Calculated properties

| Compound | Symmetry | Method | Energy above hull [meV/atom] | Cohesive energy [eV/atom] | States at Fermi level [per eV per atom] | Unenhanced Sommerfeld coefficient [mJ/(mol K²)] | Density [g/cm³] | Formation energy with spin-orbit coupling [eV/atom] |
|---|---|---|---|---|---|---|---|---|
| orthorhombic Sc3SnSe2 | Immm, No. 71 | r²SCAN | 51 | 4.84 | 0.37 | 5.28 | 5.14 | -1.438 |
| tetragonal YPt2O4 | I4_1/a, No. 88 | r²SCAN | 18 | 5.65 | 0.28 | 4.55 | 10.71 | -1.829 |